DFT results

Compound & Space group & Functional & Result \\
\hline
ZnSe & P4/nmm, #129 & r2SCAN+rVV10+SOC & volume of the unit cell 89.05 Å³; number of atoms in the cell 4 \\
Rb3Sc2AlSb3H3 & R3 & PET-OMat-S (machine-learned potential) & unit cell volume (hexagonal axes, 36 atoms) 1108 Å³; volume per atom 30.79 Å³ \\
Zr$_3$Ir$_2$RhAl$_3$ & P$\bar{6}$2m, #189 & PBEsol & unit cell volume (Z = 1) 152.5 Å³ \\
NpCu$_6$Si$_2$ & P4/mmm, #123 & r2SCAN & volume of the unit cell 125.6 Å³; number of formula units Z 1; volume per atom 13.96 Å³ \\
ScGaAl$_2$N$_4$ & P3m1, #156 & r2SCAN & unit cell volume 92.96 Å³; number of formula units Z 1 \\
MnSn6 & Cmcm & PET-OMat-S (machine-learned potential) & unit cell volume (28 atoms) 721.6 Å³ \\
Cr$_3$In & Pm$\bar{3}$n, #223 & r2SCAN & unit cell volume (8 atoms) 107.2 Å³ \\
RuCu$_3$Al$_6$ & P3m1, #156 & PET-OMat-S (machine-learned potential) & unit cell volume (Z = 1) 151.4 Å³ \\
K$_2$SnGeO$_4$ & C2, #5 & PBEsol & conventional cell volume 270.9 Å³; number of formula units Z 2 \\
Ba3MgSb2O9 & P63/mmc & BLYP & unit cell volume (Z = 2) 459.9 Å³ \\
FeB2 & Pmmn & r2SCAN & unit cell volume (Z = 2) 45.54 Å³; volume per atom 7.590 Å³ \\
RhCo & R$\bar{3}$m, #166 & PBEsol & volume of the unit cell (hexagonal axes) 73.78 Å³; number of formula units Z 3 \\